Zr₃Ti₃Al₂Si in P-62m, on the lattice of Zr3Ti3Sn2Si; PBEsol; basal-plane resistivity due to electron-phonon scattering at 300 K: 146.4 uOhm cm; phonon contribution to the c-axis resistivity at 300 K: 57.19 uOhm cm; total EPC strength λ: 0.559; electron mean free path λ (300 K): 1.757 nm
Ti₄AgC₂Sb in P-6m2; r2SCAN; basal-plane resistivity due to electron-phonon scattering at 300 K: 29.75 uOhm cm; phonon contribution to the c-axis resistivity at 300 K: 41.53 uOhm cm; electron mean free path λ (300 K): 5.615 nm
BaPd₂Al₃ in P6/mmm, on the lattice of BaCu2Al3; r2SCAN; basal-plane resistivity due to electron-phonon scattering at 300 K: 45.34 uOhm cm; phonon contribution to the c-axis resistivity at 300 K: 22.20 uOhm cm; total EPC strength λ: 0.979; electron mean free path λ (300 K): 3.882 nm